Computed values

r²SCAN run on GaZn2AuBa (Imm2, no. 44) finished: resistivity times mean free path along worst axis = 25.3 ×10⁻¹⁶ Ω m²
r²SCAN run on TiRh4Ga3 (P4/mmm) finished: resistivity times mean free path along worst axis = 26.5 ×10⁻¹⁶ Ω m²
r²SCAN run on Au5SrBa8 (C2/m, no. 12) finished: resistivity times mean free path along worst axis = 49.3 ×10⁻¹⁶ Ω m², spin polarisation of current = -4 %
r²SCAN run on Ni2ScY (P4/mmm, no. 123) finished: resistivity times mean free path along worst axis = 8.74 ×10⁻¹⁶ Ω m²
r²SCAN run on Sn3Ag5Ba2 (Ibam, no. 72) finished: resistivity times mean free path along worst axis = 34.7 ×10⁻¹⁶ Ω m²
r²SCAN run on Ba2Au4Sn3Sb (P-4m2) finished: resistivity times mean free path along worst axis = 51.2 ×10⁻¹⁶ Ω m²
r²SCAN run on Pd3AgAu2 (Cmmm) finished: resistivity times mean free path along worst axis = 13.7 ×10⁻¹⁶ Ω m²
r²SCAN run on Ga2Ir2AcLi (P-3m1, no. 164) finished: resistivity times mean free path along worst axis = 22.1 ×10⁻¹⁶ Ω m²
r²SCAN run on Ga4ZnBa2Si3 (P-4m2, no. 115) finished: resistivity times mean free path along worst axis = 166 ×10⁻¹⁶ Ω m²
r²SCAN run on Ta2Zr4Ge3C3 (C2/c, no. 15) finished: resistivity times mean free path along worst axis = 29.1 ×10⁻¹⁶ Ω m²
r2SCAN+U run on Ruddlesden-Popper Co2Sr3O7 finished: resistivity times mean free path along worst axis = 591 ×10⁻¹⁶ Ω m², spin polarisation of current = 100 %
r²SCAN run on InCu2Sm2 (P4/mbm, no. 127) finished: resistivity times mean free path along worst axis = 19.3 ×10⁻¹⁶ Ω m²
r²SCAN run on InZn2Pd8 (C2/m, no. 12) finished: resistivity times mean free path along worst axis = 23.7 ×10⁻¹⁶ Ω m²
r²SCAN run on Ga4Ni5Nb (P4/mmm, no. 123) finished: resistivity times mean free path along worst axis = 12.7 ×10⁻¹⁶ Ω m²
r²SCAN run on Ag10In6Ga (P-31m) finished: resistivity times mean free path along worst axis = 19.7 ×10⁻¹⁶ Ω m²
r²SCAN run on Pt4Mg4Sc5 (I4/m, no. 87) finished: resistivity times mean free path along worst axis = 24.0 ×10⁻¹⁶ Ω m²
r²SCAN run on InLa4Ge2 (I-42d, no. 122) finished: resistivity times mean free path along worst axis = 43.1 ×10⁻¹⁶ Ω m²
r²SCAN run on IrRuAlO6 (P-31c, no. 163) finished: resistivity times mean free path along worst axis = 33.1 ×10⁻¹⁶ Ω m², spin polarisation of current = 33 %
r²SCAN run on RuCoCaC2 (I-4m2, no. 119) finished: resistivity times mean free path along worst axis = 22.4 ×10⁻¹⁶ Ω m²
r²SCAN run on RhRuLa6 (R-3, no. 148) finished: resistivity times mean free path along worst axis = 29.3 ×10⁻¹⁶ Ω m²
r²SCAN run on IrNi14Fe (Amm2, no. 38) finished: resistivity times mean free path along worst axis = 12.8 ×10⁻¹⁶ Ω m², spin polarisation of current = 51 %
r2SCAN+rVV10 run on VAu2Cs2Te4 (C222, no. 21) finished: resistivity times mean free path along worst axis = 541 ×10⁻¹⁶ Ω m², spin polarisation of current = 100 %
r²SCAN run on In6Cu6Zr (Immm, no. 71) finished: resistivity times mean free path along worst axis = 20.1 ×10⁻¹⁶ Ω m²
r²SCAN run on Zr5Ge3Si (P63/mcm, no. 193) finished: resistivity times mean free path along worst axis = 32.9 ×10⁻¹⁶ Ω m²
r²SCAN run on RhHf6As2 (P-62m, no. 189) finished: resistivity times mean free path along worst axis = 40.9 ×10⁻¹⁶ Ω m²
r²SCAN run on Y4As3Se (I4/mmm) finished: resistivity times mean free path along worst axis = 30.4 ×10⁻¹⁶ Ω m²
r²SCAN run on Co19Nd5B6 (P6/mmm, no. 191) finished: resistivity times mean free path along worst axis = 47.4 ×10⁻¹⁶ Ω m², spin polarisation of current = 27 %
r²SCAN run on Zn2CuPd4Y (R-3m, no. 166) finished: resistivity times mean free path along worst axis = 19.2 ×10⁻¹⁶ Ω m²
r²SCAN run on Zn6Au6Hf (P6/mmm, no. 191) finished: resistivity times mean free path along worst axis = 31.7 ×10⁻¹⁶ Ω m²
r2SCAN+rVV10 run on Ba2Te3 (I41/amd, no. 141) finished: resistivity times mean free path along worst axis = 198 ×10⁻¹⁶ Ω m²
r²SCAN run on Zr5ScP6 (C2/m, no. 12) finished: resistivity times mean free path along worst axis = 16.5 ×10⁻¹⁶ Ω m²
r2SCAN+rVV10 run on La2IrBr (R-3m) finished: resistivity times mean free path along worst axis = 147 ×10⁻¹⁶ Ω m²